Calculated properties

NiRuSc in Imma, no. 74 was studied in r2SCAN, where its interband ε2 (0.5 eV) equals 84, its interband ε2 (0.75 eV) equals 61, its interband ε2 (1 eV) equals 52, its interband ε2 (1.25 eV) equals 43, its interband ε2 (1.5 eV) equals 39 and its interband ε2 (2 eV) equals 30.
Within r2SCAN, BaMg3Pt2 in C2/m, no. 12 is found to have an interband ε2 (0.5 eV) of 79, an interband ε2 (0.75 eV) of 61, an interband ε2 (1 eV) of 40, an interband ε2 (1.25 eV) of 30, an interband ε2 (1.5 eV) of 22 and an interband ε2 (2 eV) of 13.